DFT results

formula; symmetry; method; remark; volume [Å³/atom]
Fr2Mn2BrCl5; Amm2; DFT-HSE06; not the ground state; 32.0